Computed values

When Mn2NiRh9 (space group P4/mmm) is calculated with r2SCAN meta-GGA, the worst-axis resistivity scaling figure of merit ρ_0 × λ is 12.5 ×10⁻¹⁶ Ω m² and the spin polarization of the current is 11 %. When Zr4Ni3Pd (space group Pmm2) is calculated with r2SCAN meta-GGA, the worst-axis resistivity scaling figure of merit ρ_0 × λ is 21.5 ×10⁻¹⁶ Ω m². When NiSc2Se (space group Cmcm) is calculated with r2SCAN meta-GGA, the worst-axis resistivity scaling figure of merit ρ_0 × λ is 68.7 ×10⁻¹⁶ Ω m². When ScGeTe3 (space group P21/m) is calculated with r2SCAN+rVV10, the worst-axis resistivity scaling figure of merit ρ_0 × λ is 69.0 ×10⁻¹⁶ Ω m². When Ca3Ni3Si2 (space group Pnma) is calculated with r2SCAN meta-GGA, the worst-axis resistivity scaling figure of merit ρ_0 × λ is 89.8 ×10⁻¹⁶ Ω m². When FMn6O11 (space group C2) is calculated with r2SCAN+U, the worst-axis resistivity scaling figure of merit ρ_0 × λ is 92.6 ×10⁻¹⁶ Ω m². We ran r2SCAN meta-GGA on TaNbGe (space group Pnma) and found that its worst-axis resistivity scaling figure of merit ρ_0 × λ is 30.6 ×10⁻¹⁶ Ω m². We ran r2SCAN meta-GGA on PPdPt5 (space group P4/mmm) and found that its worst-axis resistivity scaling figure of merit ρ_0 × λ is 13.1 ×10⁻¹⁶ Ω m².